DFT results

- Ni5Cr2O8 (Immm, no. 71): r2SCAN+U bulk modulus B 191 GPa
- TbZr2Co9 (R-3m, no. 166): DFT (r2SCAN) (remark: 4f moments left out) net magnetic moment μ 0.95 μB per atom
- TiRhAu (Cmcm, no. 63): DFT (r2SCAN) real part of the relative permittivity at 633 nm 6.8, ε″(633 nm) 31
- BiSbSe3 (Pmn2_1, no. 31), atomically thin sheet, 2 layers: r2SCAN+D3(BJ) cleavage energy 0.42 J m-2
- NbPtAg4 (F-43m, no. 216): hybrid DFT (HSE06) lowest q = 0 optical phonon frequency ν_opt (minus sign if imaginary) -53.74 cm-1
- BaYNiTe3 (C2/m, no. 12): r2SCAN+rVV10 electric field gradient Vzz at Ba 2.77 ×10²¹ V/m², Ba quadrupolar asymmetry parameter ηQ 0.76, magnitude of CQ(Ba) 15.8 MHz, highest nuclear quadrupole resonance frequency of barium 8.63 MHz, electric field gradient Vzz at Ni 12.0 ×10²¹ V/m², Ni quadrupolar asymmetry parameter ηQ 0.13
- CaAl2Si2O8 (P-1, no. 2): DFT (r2SCAN) elastic constant C44 45.4 GPa, elastic constant C55 32.1 GPa, elastic constant C66 30.3 GPa, elastic constant C14 10.4 GPa, elastic constant C15 15.8 GPa, elastic constant C16 -2.9 GPa
- Lu3Si5/Ga2AsSb(001) contact: DFT (r2SCAN) interfacial energy σ 0.49 J m-2
- RbSiH2 (C2, no. 5), +2% biaxial strain in the (100) plane: DFT (r2SCAN) calculated direct gap Eg,dir 2.592 eV
- Ga3AsTe2Se (Cm, no. 8): r2SCAN+rVV10 formation energy per atom -0.46 eV per atom
- TiNiCoAl (F-43m), at 8 GPa: BEEF-vdW cell volume per atom 12.1 Å3/atom
- Zr4W3Mo5 (P-6m2): DFT (r2SCAN) calculated band gap Eg 0.00 eV
- C12H16F6N2O4V2 (P-1, no. 2): r2SCAN+rVV10 ΔE_hull 151 meV/atom, E_coh 4.87 eV per atom, ρ 2.02 g cm⁻³
- BaCu2P2 (I4/mmm, no. 139): DFT (r2SCAN) imaginary dielectric function ε2 (interband only) at 0.5 eV 5.3, imaginary dielectric function ε2 (interband only) at 0.75 eV 5.2, imaginary dielectric function ε2 (interband only) at 1 eV 7.4, imaginary dielectric function ε2 (interband only) at 1.25 eV 11, imaginary dielectric function ε2 (interband only) at 1.5 eV 17, imaginary dielectric function ε2 (interband only) at 2 eV 15
- K3Na3CuBr8 (C2/m, no. 12): r2SCAN+rVV10 shifted to the HSE06 gap principal refractive index at 589 nm (axis nearly normal to the ab plane) 1.76, n (E ∥ b, λ = 589 nm) 1.77, refractive index n at 8° from [100] (λ = 589 nm) 1.80
- P4/nmm SmSF(001) on a P6_3/mmc MoSe2(0001) substrate: r2SCAN+rVV10 with HSE06 band edges (remark: 4f levels left out) barrier height for holes going from SmSF to MoSe2 -1.63 eV, barrier height for electrons going from MoSe2 to SmSF -0.994 eV
- Mg2Ag5Sn (I4/mmm, no. 139): DFT (r2SCAN) real part of the relative permittivity at 633 nm -23, ε″(633 nm) 12
- Ag2BiF5 (Pnma): r2SCAN shifted to the HSE06 gap photon energy hν at the 1 per micron onset of direct absorption 4.96 eV, calculated E_onset − Eg 0.41 eV, photon energy hν at the 10 per micron onset of direct absorption 5.30 eV, α_dir(589 nm) 0.00 per μm, maximum theoretical PV efficiency for a 0.5-micrometer-thick absorber (direct absorption only) 0.0 %
- SrMg2Ag3 (P6/mmm, no. 191): hybrid DFT (HSE06) cell volume per atom 23.4 Å3/atom
- C9H7BrO2 (P1, no. 1): r2SCAN+rVV10 electron effective mass m* 3.90 mₑ
- ScZrIr6 (P4/mmm, no. 123): DFT (r2SCAN) optical reflectivity R at 450 nm 46 %, optical reflectivity R at 550 nm 58 %, optical reflectivity R at 633 nm 60 %, optical reflectivity R at 650 nm 60 %
- CuInTiS4 (Imma, no. 74), hole-type charge carriers: HSE06 + spin-orbit coupling thermoelectric power (TEP) at 600 K with doping of 1e+18 per cubic centimetre 561 uV/K, thermoelectric power (TEP) at 600 K with doping of 1e+19 per cubic centimetre 418 uV/K, thermoelectric power (TEP) at 600 K with doping of 1e+20 per cubic centimetre 248 uV/K, thermoelectric power (TEP) at 600 K with doping of 1e+21 per cubic centimetre 128 uV/K
- CuP4Se4I (Cmce, no. 64): r2SCAN + spin-orbit coupling valence-band spin splitting 0.00 meV, k-linear spin-splitting coefficient of the valence band 0.00 eV Å, SOC-induced conduction-band spin splitting 0.00 meV, spin-splitting parameter α of the conduction band 0.00 eV Å
- CaPd2In (P6_3/mmc, no. 194): DFT (r2SCAN) cell volume per atom 20.7 Å3/atom